When BaAsF5 (space group P-1, no. 2) (temp. 300 K) is calculated with r²SCAN, the phononic part of the thermal conductivity is 1.1 W m⁻¹ K⁻¹, the phonon thermal conductivity of the isotopically pure crystal is 1.1 W m⁻¹ K⁻¹, the phonon thermal conductivity κph in grains of size 100 nm is 1.0 W m⁻¹ K⁻¹, the lattice thermal diffusivity is 0.48 mm²/s, the constant-volume volumetric heat capacity ρc_v is 2.29 MJ/(m³ K) and the heat-capacity-weighted relative anharmonic linewidth (% of phonon frequency) is 6.2.

We ran LDA on FeCo4Zn2Sn (space group P4/mmm, no. 123) and found that its formation energy per atom is -0.04 eV atom⁻¹.

When La2MgAu4Sn (space group P-3m1, no. 164) is calculated with r²SCAN, the ρ × λ (worst axis) is 19.3 ×10⁻¹⁶ Ω m².

When LaPdCuAl (space group R3m) is calculated with r²SCAN, the ρ × λ (worst axis) is 26.4 ×10⁻¹⁶ Ω m².